At the r2SCAN meta-GGA level, ZrPtIn (P-62c) shows a distance to the convex hull of 0.0 meV/atom, an E_coh of 5.52 eV/atom, a density of states at the Fermi level of 0.35 per eV per atom, a bare Sommerfeld coefficient of 2.49 mJ/(mol K²), a mass density of 11.38 g/cm³ and a DFT+SOC formation energy of -0.928 eV/atom. According to r2SCAN meta-GGA, YScGa6 (P-6m2) has a distance to the convex hull of 44 meV/atom, an E_coh of 3.65 eV/atom, a density of states at the Fermi level of 0.28 per eV per atom, a bare Sommerfeld coefficient of 5.28 mJ/(mol K²) and a mass density of 6.29 g/cm³. According to a learned potential, harmonic, at constant volume, without any electrons' part, on a structure that the potential relaxed and DFT didn't, Tl2Ti2O7 (C2/m) has a constant-volume heat capacity C_V at 298 K (MLIP, harmonic approximation) of 213 J/(mol K). According to PET-OMAD-S (machine-learned potential), Mg3PCl3 (Pm-3m) has a lowest zone-center optical phonon frequency (negative if imaginary) of 90.45 cm⁻¹, a mean linear thermal expansivity at 300 K of 19.50 ×10⁻⁶ K⁻¹, a mode-averaged Grüneisen parameter at T = 300 K of 1.662, a heat capacity at 300 K under constant pressure of 166.04 J/(mol K) and an entropy at 298.15 K of 213.43 J/(mol K). At the r2SCAN meta-GGA level, Y2NiCu3Ge4 (P-4m2) shows a distance to the convex hull of 56 meV/atom, an E_coh of 4.55 eV/atom, a density of states at the Fermi level of 0.38 per eV per atom, a bare Sommerfeld coefficient of 8.9 mJ/(mol K²) and a mass density of 7.20 g/cm³. At the r2SCAN meta-GGA level, YAB (YAB) (YAl3(BO3)4) (R32) shows a Cv (T = 50 K) of 18 J/(mol K), a Cv (T = 100 K) of 78 J/(mol K), a Cv (T = 200 K) of 204 J/(mol K), a Cv (T = 298 K) of 290 J/(mol K), a Cv (T = 600 K) of 412 J/(mol K) and a Cv (T = 1000 K) of 462 J/(mol K). Experiment gives it a heat capacity of 274 J/(mol K) (single crystal, 298 K). According to r2SCAN meta-GGA, EuHfP2 (R-3m) has a distance to the convex hull of 0.0 meV/atom, an E_coh of 5.35 eV/atom, a density of states at the Fermi level of 0.48 per eV per atom, a bare Sommerfeld coefficient of 4.48 mJ/(mol K²), a mass density of 7.63 g/cm³ and a DFT+SOC formation energy of -1.526 eV/atom. According to r2SCAN meta-GGA, thorium digermanide (ThGe2) (Cmcm) has a distance to the convex hull of 23 meV/atom, an E_coh of 5.22 eV/atom, a density of states at the Fermi level of 0.33 per eV per atom, a bare Sommerfeld coefficient of 2.34 mJ/(mol K²), a mass density of 8.86 g/cm³ and a DFT+SOC formation energy of -0.654 eV/atom. In the lab, it shows a density of 8.64 g/cm³ (ZrSi2 type, pycnometry).